crystal  space group  method  total spin moment [μB per formula unit]
K$_{3}$As$_{7}$  P1, No. 1  r2SCAN+rVV10  0.00